Simulation summary

Task: estimate the DFT (r2SCAN) result for rhombohedral copper chromium vanadium sulfide (CuCr4VS8) (R3m).
Answer: magnetic moment 1.00 μ_B/atom

Task: estimate the DFT (r2SCAN) result for hexagonal Zr2CSb (P63/mmc).
Answer: unscreened intraband plasma energy 4.87 eV, minimum unscreened ħω_p over polarizations 4.16 eV, lowest-energy plasmon 18.20 eV, localized surface plasmon resonance quality factor −ε_1/ε_2 at 633 nm 0.28, solar absorptance at zero transmittance 43 % and visible light transmittance of a 10 nm film 33 %